First-principles data

r²SCAN and r²SCAN+rVV10 gives zirconium pentatelluride (ZrTe5) [Cm, monoclinic] an electronic permittivity of 21.6, an ionic permittivity of 57.5, a refractive index of 4.64, a birefringence of 2.611, a reflectance below the gap of 0.417 and an electronic polarisability of 40.9 Å³ per formula unit.